Calculated properties

## Y2PdAu3 (space group P4mm)
LDA results
conventional cell volume (Z = 1): 115.2 Å³

## ordered CdS0.5Se0.5 (space group Pm)
PBEsol results
conventional cell volume: 423.7 Å³
number of atoms in the cell: 16
volume per atom: 26.48 Å³

## Ni3PdSb3 (space group P-3m1)
r²SCAN+rVV10 results
conventional cell volume (Z = 2): 233.9 Å³
volume per atom: 16.71 Å³

## Tl3BiCl6 (space group P42/m)
r²SCAN+rVV10 results
conventional cell volume: 580.4 Å³
number of atoms in the cell: 20